Simulation summary

- CdZnTe2(112) [zincblende (110)] with a SrAl4O7(001) overlayer, fit 2: r²SCAN+rVV10 work of separation 0.733 J m-2, minimum atom–atom distance between film and substrate 1.96 Å, dipole-induced potential shift at the interface -0.437 eV
- Th2NSbO (space group No. 156), in the unit cell of Th2NAsO: r²SCAN nearest-neighbor distance averaged over all atoms 2.457 Å, ⟨dNN⟩ (Sb site, 12-fold coordination) 3.323 Å
- LaHfC (space group No. 59): WC N(E) within ~0.2 eV of EF 0.941 states/eV per atom
- Ba3Ga8Sn3 (space group No. 12): r²SCAN bare plasma frequency ωpl 3.74 eV, √⟨v_F²⟩ 6.46 ×10⁵ m/s, ρ0λ product 24.8 ×10⁻¹⁶ Ω m², lowest plasma frequency ωp 3.40 eV, largest intraband plasma frequency 4.11 eV, ρλ product along the best axis 21.2 ×10⁻¹⁶ Ω m²